Calculated properties

At the DFT (r2SCAN) level, intermetallic Sc4Rh2Cu (space group R-3m, no. 166) shows a hull distance of 42 meV per atom, an E_coh per atom of 5.07 eV/atom, a total density of states (TDOS) at EF of 0.62 per eV per atom, a band value of the electronic specific heat coefficient of 10.22 mJ/(mol K²) and a D_calc of 5.71 g/cm^3. According to PBEsol+DMFT, intermetallic ScNi2Zn (space group P4/mmm, no. 123) has a linear specific heat coefficient γ of 4.920 mJ/(mol K²). According to DFT (r2SCAN), intermetallic Ba2Mg3Ag2 (space group C2/m, no. 12) has a hull distance of 18 meV per atom, an E_coh per atom of 2.32 eV/atom, a total density of states (TDOS) at EF of 0.64 per eV per atom, a band value of the electronic specific heat coefficient of 10.50 mJ/(mol K²) and a D_calc of 4.45 g/cm^3. At the DFT (r2SCAN) level, MnAlGe (manganese aluminum germanide) (space group Pnma, no. 62) shows a molar heat capacity at constant volume at 50 K of 15.3 J/(mol K), a molar heat capacity at constant volume at 100 K of 42.0 J/(mol K), a molar heat capacity at constant volume at 200 K of 63.0 J/(mol K), a molar heat capacity at constant volume at 298 K of 69.0 J/(mol K), a molar heat capacity at constant volume at 600 K of 73.2 J/(mol K) and a molar heat capacity at constant volume at 1000 K of 74.4 J/(mol K). At the DFT (r2SCAN) level, LuSF (space group R-3m) shows a vib. entropy (50 K) of 9.0 J/(mol K), a vib. entropy (100 K) of 27.9 J/(mol K), a vib. entropy (200 K) of 62.4 J/(mol K), a vib. entropy (298 K) of 87.6 J/(mol K), a vib. entropy (600 K) of 136.8 J/(mol K) and a vib. entropy (1000 K) of 174.3 J/(mol K). At the DFT (r2SCAN) level, intermetallic YZrRu2 (space group Fm-3m, no. 225) shows a hull distance of 40 meV per atom, an E_coh per atom of 6.11 eV/atom, a total density of states (TDOS) at EF of 0.40 per eV per atom, a band value of the electronic specific heat coefficient of 3.80 mJ/(mol K²) and a D_calc of 8.67 g/cm^3. At the PBEsol+DMFT level, a (100)-oriented film of intermetallic CoPt2Ni4 (with a thickness of about 8 Å, orientation given in the ordered crystal's own axes) shows a linear specific heat coefficient γ of 189.98 mJ/(mol K²). At the PBEsol+DMFT level, the (0001) surface of scandium iron germanide (ScFe6Ge4) (space group R-3m, no. 166) (thickness t = 6.5 Å) (remark: not the ground state) shows a linear specific heat coefficient γ of 331.4 mJ/(mol K²).